BiInS2 (bismuth indium sulfide) in C2/c by r2SCAN + spin-orbit coupling (remark: The undoped crystal's own electrons and holes change the coefficient by 10 μV/K or more up to 10²¹ per cm³ at 300 K, up to 10²¹ at 600 K and up to 10²¹ at 900 K, and the second set's often at heavier doping and lower temperature too. Those values, of which some even have their sign reversed, hang on the overlap, and on giving electrons and holes the same relaxation time. r2SCAN can close a real gap. HSE06 gives these bands no gap) -> intrinsic electrical conductivity in the most conductive direction divided by the relaxation time at 300 K 370 ×10¹⁸ per Ω m s, intrinsic electrical conductivity in the most conductive direction divided by the relaxation time at 600 K 370 ×10¹⁸ per Ω m s, intrinsic electrical conductivity in the most conductive direction divided by the relaxation time at 900 K 370 ×10¹⁸ per Ω m s, second-highest principal conductivity over scattering time at 300 K without doping 350 ×10¹⁸ per Ω m s, second-highest principal conductivity over scattering time at 600 K without doping 350 ×10¹⁸ per Ω m s, second-highest principal conductivity over scattering time at 900 K without doping 350 ×10¹⁸ per Ω m s
Pt5InP in P4/mmm by r2SCAN + spin-orbit coupling (remark: The undoped crystal's own electrons and holes change the coefficient by 10 μV/K or more up to 10²⁰ per cm³ at 300 K, up to 10²¹ at 600 K and up to 10²¹ at 900 K, and the second set's often at heavier doping and lower temperature too. Those values, of which some even have their sign reversed, hang on the overlap, and on giving electrons and holes the same relaxation time. r2SCAN can close a real gap. HSE06 gives these bands no gap) -> intrinsic electrical conductivity divided by the relaxation time at 300 K 210 ×10¹⁸ per Ω m s, intrinsic electrical conductivity divided by the relaxation time at 600 K 210 ×10¹⁸ per Ω m s, intrinsic electrical conductivity divided by the relaxation time at 900 K 220 ×10¹⁸ per Ω m s